When La2O2Sn3Y4 [I4/mmm] is calculated with r2SCAN, the E_form is -1.74 eV per atom.
We ran r2SCAN on Cs2CuNbTe4 [C2] and found that its E_form is -0.85 eV per atom.
When Zn2GeSiSb4 [I-4] is calculated with r2SCAN, the E_form is -0.04 eV per atom.
We ran PET-MAD-S 1.6 (machine-learned potential) on AlAs3Ga3P [Pmm2] and found that its E_form is -0.51 eV per atom.
When CoO5PdSr2 [Cmc21] is calculated with r²SCAN+U, the E_form is -1.90 eV per atom.
We ran r²SCAN+rVV10 on ErGdH2I4 [P-6m2] and found that its E_form is -1.38 eV per atom.
We ran r²SCAN+rVV10 on C8H9CuN5O3S [P-1] and found that its E_form is -0.09 eV per atom.
We ran r²SCAN+rVV10 on ordered InSb0.125As0.875 [F-43m] and found that its E_form is -0.33 eV per atom.
When InLiO6Si2 clinopyroxene is calculated with r2SCAN, the E_form is -2.66 eV per atom.
We ran r2SCAN on Tc3C2 [R-3m] and found that its E_form is -0.01 eV per atom.
When O13Ti5V2 [P-1] is calculated with r²SCAN+U, the E_form is -3.09 eV per atom.
When CsHI2 [I4/mcm] is calculated with r²SCAN+SOC, the E_form is -1.03 eV per atom.
We ran PBEsol on S6Sn5 [C2/m] and found that its E_form is -0.44 eV per atom.
When Sn5Ge4C3 [Cm] is calculated with r2SCAN, the E_form is 0.52 eV per atom.
We ran r²SCAN+U on MnO6TaZr [P42nm] and found that its E_form is -3.04 eV per atom.
When Cs3P [P6/mmm] is calculated with PBEsol, the E_form is -0.11 eV per atom.
When Ca2Y3Mg2 [Cmmm] is calculated with r2SCAN, the E_form is 0.01 eV per atom.
When corundum-type Mg4O9Ta2 is calculated with r2SCAN, the E_form is -3.11 eV per atom.
When CoRu7 [R-3m] is calculated with r2SCAN (remark: doubtful), the E_form is 0.39 eV per atom.
When CuRhSi2Ti [I-4m2] is calculated with LDA (remark: doubtful: it includes the strain energy of another functional's geometry), the E_form is -0.60 eV per atom.
When RuTa3W [Cmcm] is calculated with r2SCAN, the E_form is -0.30 eV per atom.
When Ga2ZnGeO6 [R3] is calculated with r2SCAN, the E_form is -1.90 eV per atom.
When Ag12AuGa3 [Fmm2] is calculated with N12 (remark: doubtful: it includes the strain energy of another functional's geometry), the E_form is -0.06 eV per atom.
When CGaHf2 [R3m] is calculated with SOGGA11, the E_form is -0.93 eV per atom.
We ran r2SCAN on Ge3La2Rh4Sc [P-4m2] and found that its E_form is -0.99 eV per atom.
We ran PBEsol on Co2CuGaTe4 [I-42m] (remark: not the ground state; doubtful) and found that its E_form is 0.01 eV per atom.
We ran r2SCAN on CaNb6Ga [Cmcm] and found that its E_form is -0.11 eV per atom.
We ran r²SCAN+rVV10 on RaGdAgTe3 [Cmcm] and found that its E_form is -1.46 eV per atom.
When GaMoO4 [Cmmm] is calculated with RPA@r²SCAN, the E_form is -1.95 eV per atom.
We ran r2SCAN on Fe3Pt [I4/mmm] and found that its E_form is -0.16 eV per atom.
We ran HSE06 on Ag2P4Sr3Zn2 [P-3m1] (remark: doubtful: it includes the strain energy of another functional's geometry) and found that its E_form is -0.78 eV per atom.
We ran r²SCAN+U+rVV10 on Br8Cs3Mn2Rb [P-3m1] and found that its E_form is -1.67 eV per atom.